Compound, Space group, Theory, Result
CaAlO(BO3), "Ccc2, No. 37", r2SCAN, cell volume 723.5 Å³; number of atoms in the cell 56
SnPt3Te8, "P-3m1, No. 164", rev-vdW-DF2, unit cell volume 316.7 Å³; number of atoms in the cell 12
Ti6Ga2Se, "Fm-3m, No. 225", HISS+SOC, conventional cell volume (36 atoms) 626.1 Å³
NiAs-type PtSn, "P63/mmc, No. 194", PBEsol, volume of the conventional unit cell (4 atoms) 80.09 Å³
SnGeTe2, R-3m, LDA, volume of the conventional unit cell (hexagonal axes) 340.3 Å³; number of formula units Z 3
Sc8Ru6CoRh, "Cmmm, No. 65", r2SCAN, unit cell volume (32 atoms) 519.1 Å³
CoRh3Sb4P4, P1, r2SCAN, unit cell volume (12 atoms) 215.3 Å³; volume per atom 17.94 Å³
Pb4SSeTe2, "P3m1, No. 156", HSE03, conventional cell volume 312.5 Å³; number of atoms in the cell 8; volume per atom 39.07 Å³
KAgBeBr4, P21/m, r²SCAN+rVV10, unit-cell volume 377.2 Å³; number of formula units Z 2
Cu4AuSc5O10, "P-1, No. 2", HSE06, conventional cell volume 259.6 Å³; number of formula units Z 1
Cd2SnGeBi4, "Ama2, No. 40", MACE-MPA-0 (machine-learned potential), cell volume V 1207 Å³; number of formula units Z 4
YInTeSe, "R3m, No. 160", PBEsol, cell volume V (hexagonal axes) 352.9 Å³; number of atoms in the cell 12
LiYCl4, "C2/m, No. 12", HSE06+D3, unit cell volume 309.5 Å³; number of atoms in the cell 12
TiNb3Ni12, Pmm2, PBE, unit cell volume 195.7 Å³; number of formula units Z 1
Sr3HfO5, "P4/mmm, No. 123", r2SCAN, volume of the conventional unit cell 145.4 Å³; number of formula units Z 1
ordered Zr0.5Ti0.5Si, "Amm2, No. 38", optB88-vdW, unit cell volume (8 atoms) 132.6 Å³; volume per atom 16.57 Å³
Ba2SrReO6, "C2/m, No. 12", MACE-MPA-0 (machine-learned potential), unit-cell volume (20 atoms) 325.9 Å³
V12PdPt3, Pmmm, r2SCAN, unit-cell volume (16 atoms) 220.2 Å³
Sr2MoWO6, "P-1, No. 2", HISS, volume of the unit cell 124.8 Å³; number of atoms in the cell 10; volume per atom 12.48 Å³
FeTiO3F, "P21, No. 4", r²SCAN+U, volume of the conventional unit cell 129.4 Å³; number of atoms in the cell 12
Sr3SbBO3, "P63/mmc, No. 194", r²SCANh, cell volume V (16 atoms) 337.1 Å³
NiAs-type manganese arsenide, -, B3LYP, unit cell volume (Z = 2) 77.56 Å³; volume per atom 19.39 Å³
anti-CdI2-type silver subfluoride, -, r²SCAN+rVV10, cell volume 43.50 Å³; number of formula units Z 1; volume per atom 14.50 Å³
Co2AlB2, "I41/amd, No. 141", r2SCAN, cell volume 178.2 Å³; number of atoms in the cell 20; volume per atom 8.910 Å³
AgCuIn, "P3m1, No. 156", PBE, volume of the unit cell (6 atoms) 107.2 Å³
YSc3Pt4Bi4, "P-43m, No. 215", r2SCAN, unit cell volume (Z = 1) 280.3 Å³; volume per atom 23.36 Å³
NaLi3Cl4, "Pm-3m, No. 221", PBE+D3(BJ), cell volume 141.1 Å³; number of formula units Z 1
α-quartz beryllium fluoride, -, r2SCAN, unit-cell volume 97.74 Å³; number of formula units Z 3
LiYNiSi, "F-43m, No. 216", PBEsol, volume of the conventional unit cell 233.9 Å³; number of atoms in the cell 16
Co2IrPt3, "Cmmm, No. 65", r2SCAN, unit cell volume (24 atoms) 333.8 Å³; volume per atom 13.91 Å³
tausonite (strontium titanate), -, r2SCAN, volume of the conventional unit cell (5 atoms) 59.98 Å³
MgGePb2N4, "I-4, No. 82", PET-MAD-S 1.6 (machine-learned potential), conventional cell volume (16 atoms) 244.4 Å³